When Ti3NbC3N (space group P4/mmm, No. 123) is calculated with r2SCAN meta-GGA, the net moment is 0.00 μB/atom.